Calculated properties

We ran r²SCAN+U on monoclinic SrMnO6S (space group P21, no. 4) (remark: the magnetic order is undecided) and found that its largest site-resolved magnetic moment is 2.72 μB, its magnetisation μ_0M is 0.30 T and its ferromagnetic stabilization energy relative to the lowest competing magnetic order is 0.0 meV per magnetic atom.
We ran DFT-r2SCAN on Cr in W at 500 K and found that its ΔG_seg (bulk → GB) is -0.612 eV, its ΔE_seg (deepest site) is -0.656 eV and its solute misfit volume is -3.811 Å3.